According to r2SCAN meta-GGA, orthorhombic Bi1 O7 Y3 (Cmcm) has a maximum polar-mode LO frequency ωLO of 693 cm⁻¹.